{"compound": "B₂Al₄AsSb₅", "space_group": "P3m1, no. 156", "method": "TPSS", "volume of the unit cell [Å³]": 299.4, "number of formula units Z": 1, "volume per atom [Å³]": 24.95}